When InZrSc2 (No. 123) is calculated with PBEsol, the lowest optical phonon at the zone centre (negative if imaginary) is 106.0 cm⁻¹.
We ran r²SCAN+rVV10 on SnCa3Se4 (No. 65) and found that its distance to the next valence band is 1.13 eV.
When SrCaSn2Te4 (P2/m) is calculated with r²SCAN+rVV10, the rms displacement along one axis at 0 K (Sr) is 0.045 Å, the rms displacement along one axis at 0 K (Ca) is 0.057 Å, the rms displacement along one axis at 0 K (Sn) is 0.048 Å and the rms displacement along one axis at 0 K (Te) is 0.042 Å.
When holes in Ga2AuCuS4 (No. 82) is calculated with HSE06 + spin-orbit coupling, the Seebeck coefficient at 600 K (doping 1e+18 per cm³) is 688 μV/K, the Seebeck coefficient at 600 K (doping 1e+19 per cm³) is 490 μV/K, the Seebeck coefficient at 600 K (doping 1e+20 per cm³) is 300 μV/K and the Seebeck coefficient at 600 K (doping 1e+21 per cm³) is 140 μV/K.